[r2SCAN] ZnSnAs2P12 (space group Pnma), anion: P: energy of hydrolysis to PH3 = -0.53 eV per H₂O